Calculated properties

PtSn3S7Se (space group P3m1, #156) by r2SCAN+rVV10 => volume of the conventional unit cell 269.5 Å³, number of atoms in the cell 12
YSc2SiC (space group P4/mmm) by DFT (r2SCAN) => volume of the conventional unit cell 94.55 Å³, number of formula units Z 1
ZrSeHBr (space group R3m, #160) by HSE06+D3 => cell volume V (hexagonal axes, Z = 3) 229.5 Å³
A15 Mo3Ge (space group Pm-3n, #223) by TM => volume of the unit cell (8 atoms) 119.9 Å³, volume per atom 14.99 Å³